Simulation summary

Crystal, Symmetry, Functional, λep, Electron MFP at 300 K [nm]
TiW2N3, Cm, r2SCAN, 0.478, 5.807